DFT results

InAsO4·H2O (P-1) was studied in DFT (r2SCAN), where its CV,m at 50 K equals 24.3 J/(mol K), its CV,m at 100 K equals 61.2 J/(mol K), its CV,m at 200 K equals 111.6 J/(mol K), its CV,m at 298 K equals 142.2 J/(mol K), its CV,m at 600 K equals 182.7 J/(mol K) and its CV,m at 1000 K equals 199.8 J/(mol K).
Within r²SCAN+rVV10, rhombohedral Y8NiTe4Se3 (No. 166) is found to have a hull distance of 15 meV/atom, a cohesive energy (E_coh) of 5.24 eV atom⁻¹, a DOS at the Fermi level of 0.35 per eV per atom, a bare electronic specific heat coefficient γ of 13.1 mJ/(mol K²), a ρ of 5.96 g/cm³ and a formation enthalpy with spin-orbit coupling of -1.628 eV atom⁻¹.
Within DFT (r2SCAN), YZn2 (Fd-3m) is found to have a hull distance of 72 meV/atom, a cohesive energy (E_coh) of 2.74 eV atom⁻¹, a DOS at the Fermi level of 0.52 per eV per atom, a bare electronic specific heat coefficient γ of 3.66 mJ/(mol K²) and a ρ of 6.47 g/cm³.
Within r²SCAN+rVV10, Ba4AuSe3 (Pmmm) is found to have a hull distance of 83 meV/atom, a cohesive energy (E_coh) of 4.50 eV atom⁻¹, a DOS at the Fermi level of 0.52 per eV per atom, a bare electronic specific heat coefficient γ of 9.76 mJ/(mol K²), a ρ of 5.64 g/cm³ and a formation enthalpy with spin-orbit coupling of -1.902 eV atom⁻¹.
orthorhombic Sr3Cu2In9 (No. 71) was studied in DFT (r2SCAN), where its hull distance equals 59 meV/atom, its cohesive energy (E_coh) equals 2.85 eV atom⁻¹, its DOS at the Fermi level equals 0.34 per eV per atom, its bare electronic specific heat coefficient γ equals 11.2 mJ/(mol K²) and its ρ equals 6.58 g/cm³.
tetragonal Pb2RuTaO6 (No. 123) was studied in PBEsol+DMFT, where its electronic specific-heat coefficient γ equals 25.38 mJ/(mol K²).
monoclinic BaMg3Al (No. 11) was studied in DFT (r2SCAN), where its hull distance equals 58 meV/atom, its cohesive energy (E_coh) equals 2.24 eV atom⁻¹, its DOS at the Fermi level equals 0.54 per eV per atom, its bare electronic specific heat coefficient γ equals 6.40 mJ/(mol K²) and its ρ equals 2.74 g/cm³.
Within r²SCAN+rVV10, monoclinic Tb(OH)2Cl (No. 11) is found to have a CV,m at 50 K of 18.0 J/(mol K), a CV,m at 100 K of 44.4 J/(mol K), a CV,m at 200 K of 80.4 J/(mol K), a CV,m at 298 K of 100.2 J/(mol K), a CV,m at 600 K of 122.4 J/(mol K) and a CV,m at 1000 K of 131.4 J/(mol K).
Within DFT (r2SCAN), LaAcSn6 (P4/mmm) is found to have a hull distance of 8 meV/atom, a cohesive energy (E_coh) of 3.90 eV atom⁻¹, a DOS at the Fermi level of 0.66 per eV per atom, a bare electronic specific heat coefficient γ of 12.48 mJ/(mol K²), a ρ of 7.81 g/cm³ and a formation enthalpy with spin-orbit coupling of -0.526 eV atom⁻¹.
monoclinic Ca2NiTeO6 (No. 14) was studied in r²SCAN+U, where its CV,m at 50 K equals 22 J/(mol K), its CV,m at 100 K equals 76 J/(mol K), its CV,m at 200 K equals 153 J/(mol K), its CV,m at 298 K equals 192 J/(mol K), its CV,m at 600 K equals 232 J/(mol K) and its CV,m at 1000 K equals 243 J/(mol K).
Within DFT (r2SCAN), orthorhombic LaRuSn2 (No. 63) is found to have a hull distance of 18 meV/atom, a cohesive energy (E_coh) of 4.77 eV atom⁻¹, a DOS at the Fermi level of 0.51 per eV per atom, a bare electronic specific heat coefficient γ of 4.80 mJ/(mol K²), a ρ of 8.40 g/cm³ and a formation enthalpy with spin-orbit coupling of -0.579 eV atom⁻¹.
trigonal SrCa2Te3 (No. 164) was studied in PET-OMAD-S (machine-learned potential), where its S_298.15 equals 255.36 J/(mol K).
trigonal SrZrWO6 (No. 163) was studied in DFT (r2SCAN), where its vibrational entropy at 50 K equals 21.6 J/(mol K), its vibrational entropy at 100 K equals 60.3 J/(mol K), its vibrational entropy at 200 K equals 133.2 J/(mol K), its vibrational entropy at 298 K equals 195.3 J/(mol K), its vibrational entropy at 600 K equals 329.4 J/(mol K) and its vibrational entropy at 1000 K equals 438.3 J/(mol K).
Sr3Zn2As4 (C2/m) was studied in r²SCAN+rVV10, where its hull distance equals 0.0 meV/atom, its cohesive energy (E_coh) equals 3.42 eV atom⁻¹, its DOS at the Fermi level equals 0.10 per eV per atom, its bare electronic specific heat coefficient γ equals 2.16 mJ/(mol K²) and its ρ equals 5.21 g/cm³.
Zn3RuO5 (Pmm2) was studied in PET-OMat, harmonic, at constant volume, on a structure that the potential relaxed and DFT didn't, where its MLIP harmonic CV(298 K) equals 177.3 J/(mol K).
Within DFT (r2SCAN), tetragonal Cu2MgGeSe4 (No. 121) is found to have a V(300 K) of 22.84 Å³ per atom, a mass density at 300 K of 4.91 g/cm³, a B_static of 63 GPa, a bulk modulus of elasticity at 0 K of 62 GPa, a bulk modulus of elasticity at 300 K of 61 GPa and an isobaric heat capacity at 300 K of 189.6 J/(mol K).